Within r²SCAN+rVV10, CuFe2GeC2O4F12 (space group P-1) (remark: the magnetic order is undecided) is found to have a net moment of 0.05 μB/atom.

BaS3O9 (space group P2/c) was studied in HSE06, where its net moment equals 0.00 μB/atom.

MnFe3Ni (space group R3m) was studied in r²SCAN, where its net moment equals 2.27 μB/atom.

Within PBEsol, FeAg3C6N6 (space group P-31m) is found to have a net moment of 0.06 μB/atom.